DFT-r2SCAN predicts that monoclinic Mg3O2Se (Cc) has a formation energy of -2.25 eV/atom.

DFT-r2SCAN predicts that a (100)-oriented monoclinic Ca2Fe2Si2C surface (C2/m) (half a layer of C termination above Ca) has a work function of 2.84 eV.

r²SCAN+rVV10 gives tetragonal hafnium silicate (101) covered by tetragonal silver aluminum sulfide (110) a work of separation of 1.21 J/m², a shortest distance across of 1.83 Å and an interface dipole of 1.92 eV.

DFT-r2SCAN predicts that Sr4PtO6 (R-3c) has an electron Frohlich coupling of 5.56 and a mean longitudinal polar phonon of 47 meV.